Simulation summary

Li2PdGa [F-43m, no. 216] by r2SCAN+rVV10 → unit-cell volume 218.4 Å³, number of formula units Z 4
Ge3SiO8 [Cmmm, no. 65] by PET-OMAD-S (machine-learned potential) → unit-cell volume (24 atoms) 216.2 Å³
InSb2Se4Br [C2/m, no. 12] by revPBE (remark: it relaxed far from the starting structure) → unit-cell volume (Z = 4) 1380 Å³
chalcopyrite ZnGeAs2 [I-42d, no. 122] by PBE → unit-cell volume 376.5 Å³, number of formula units Z 4, volume per atom 23.53 Å³